r²SCAN+rVV10 with HSE06 band edges gives a tellurium vacancy in AlGaTe$_{3}$ (#9) (site 4a: 0.4 0.08 0.65) (remark: further charges may be stable) a (-/0) thermodynamic transition level above the valence band edge of 1.36 eV and a (-/0) thermodynamic transition level below the conduction band edge of 0.04 eV.

DFT (r2SCAN) gives Al$_{3}$Hf$_{4}$ (#191) a bulk resistivity at room temperature of 21.0 μΩ·cm.

DFT (r2SCAN) gives TaGa$_{2}$SbO$_{8}$ (#65) a clamped-ion dielectric permittivity ε(∞) of 4.42, an ε$_{ionic}$ of 19.1, a refr. index of 2.10, a linear birefringence of 0.224, a below-gap reflectance of 0.126 and a high-frequency polarizability α$_{∞}$ of 16.5 Å³ per formula unit.

hybrid DFT (HSE06) predicts that InCsSe$_{2}$ (#15) has a calculated bandgap of 2.71 eV. In experiments on InCsSe2 (phase not stated), the band gap is 2.81 eV.

DFT (r2SCAN) gives Ta$_{10}$Ge$_{6}$C (#162) an unscreened free-electron (Drude) plasma energy of 3.39 eV, a smallest principal Drude plasma energy ħω_p of 3.28 eV, an energy of the lowest-lying plasmon of 20.82 eV, a solar energy absorption of an opaque layer of 42 %, a T$_{lum}$ (film thickness 10 nm) of 20 % and a hyperbolic bandwidth of 0.00 eV.

r²SCAN+U gives BaVO3 (Pm-3m) an interband ε$_{2}$ at 3 eV of 4.0 and an interband ε$_{2}$ at 5 eV of 5.4.

DFT (r2SCAN) gives Sc14ZrTi (Amm2) a mean Sc Bader volume of 20.5 Å3, a mean Zr Bader volume of 46.1 Å3 and a mean Ti Bader volume of 36.4 Å3.

DFT (r2SCAN) gives ZrPdPtIn (F-43m) a wavelength at the reflectance minimum of 440 nm and a dip reflectance of 33 %.

PET-OMat-S (machine-learned potential) gives MgAs$_{2}$ (#98) a G$_{H}$ of 15.29 GPa, a modulus of elasticity (Hill average) of 40.17 GPa, a C11 of 41.95 GPa, a C12 of 32.39 GPa, a C13 of 27.65 GPa and a C33 of 69.00 GPa.

PET-OMAD-S (machine-learned potential) gives YScCSe (P-6m2) an enthalpy of formation of -1.21 eV per atom.

r²SCAN+rVV10 predicts that Rb5KI6 (C2/m) has a distance to the convex hull of 1 meV atom⁻¹, a cohesive energy of the solid of 2.86 eV per atom, a mass density of 3.56 g cm⁻³ and an E$_{form}$ (SOC) of -1.693 eV per atom.

r²SCAN+U shifted to the HSE06 gap gives TiCr$_{2}$NiO$_{6}$ (#146) a refractive index perpendicular to the c axis at 589 nm of 2.36 and a c-axis refractive index at 589 nm of 2.33.